crystal; space group; theory; result
Cs2 Pt1 Sn12; Fm3̄; r2SCAN meta-GGA; unit-cell volume (Z = 4) 2779 Å³
S1 Te1 Tl1 Y1; C2/m; PET-OMAD-S (machine-learned potential); "unit-cell volume (Z = 4) 455.4 Å³; volume per atom 28.46 Å³"
Al4 Co1 Cr3; P4/mmm; r2SCAN meta-GGA; "unit-cell volume (8 atoms) 106.3 Å³; volume per atom 13.29 Å³"
Al2 B2 N3 P1; Fmm2; DFT (PBEsol); "unit-cell volume (32 atoms) 313.1 Å³; volume per atom 9.784 Å³"
tetragonal BaO₂; I4/mmm; MACE-MPA-0 (machine-learned potential); "unit-cell volume (6 atoms) 104.4 Å³; volume per atom 17.41 Å³"
Nb4 W1; P1̄; PET-OMat-S (machine-learned potential); unit-cell volume (Z = 1) 89.02 Å³
tetragonal TiIr; -; DFT-LDA; "unit-cell volume 28.62 Å³; number of formula units Z 1"
BaSe3; P-421m; DFT (PBEsol); unit-cell volume (Z = 2) 215.4 Å³